First-principles data

Compound; Space group; Functional; Remark; Result
calcium yttrium silver selenide CaYAgSe₃; P2₁/m; HSE06 + spin-orbit coupling; -; "Seebeck coefficient along the maximum-conductivity direction at zero doping and T = 900 K -26 uV/K; thermoelectric power of the undoped crystal along its second-best conducting axis at 900 K -792 uV/K; undoped Seebeck coefficient along the third-best conducting direction at 900 K -500 uV/K"
Ag2HgSnTe3S; Cm; HSE06 + spin-orbit coupling; -; "Seebeck coefficient along the maximum-conductivity direction at zero doping and T = 300 K -135 uV/K; Seebeck coefficient along the maximum-conductivity direction at zero doping and T = 600 K -123 uV/K; Seebeck coefficient along the maximum-conductivity direction at zero doping and T = 900 K -80 uV/K; thermoelectric power of the undoped crystal along its second-best conducting axis at 300 K -569 uV/K; thermoelectric power of the undoped crystal along its second-best conducting axis at 600 K -332 uV/K; thermoelectric power of the undoped crystal along its second-best conducting axis at 900 K -249 uV/K"
Ba₃Ge₂N₂; P2₁/m; r2SCAN + spin-orbit coupling; The undoped crystal's own electrons and holes change the coefficient by 10 μV/K or more up to 10²¹ per cm³ at 300 K, up to 10²¹ at 600 K and up to 10²¹ at 900 K, and the second set's often at heavier doping and lower temperature too. Those values, of which some even have their sign reversed, hang on the overlap, and on giving electrons and holes the same relaxation time. r2SCAN can close a real gap. HSE06 gives these bands no gap; "thermoelectric power of the undoped crystal at 300 K -6 uV/K; thermoelectric power of the undoped crystal at 600 K -14 uV/K; thermoelectric power of the undoped crystal at 900 K -22 uV/K"
tetragonal Br₃CsPb; -; HSE06 + spin-orbit coupling; -; thermoelectric power of the undoped crystal at 900 K -6 uV/K